First-principles data

Compound  Method  Remark  Conduction-band edge of the film above that of the substrate [eV]
germanium (110) (Fd-3m) with an aluminum phosphide (110) (F-43m) overlayer  r²SCAN+rVV10  this method missed its lab check  -0.27
indium phosphide (100) (F-43m) with a zinc telluride (100) (F-43m) overlayer, fit 2  r²SCAN+rVV10 with HSE06 band edges  this method missed its lab check  1.26
F-43m GaP(110) on I-42d CuInS2(110)  r²SCAN+rVV10 with dielectric-dependent hybrid r²SCAN band edges  this method missed its lab check  1.03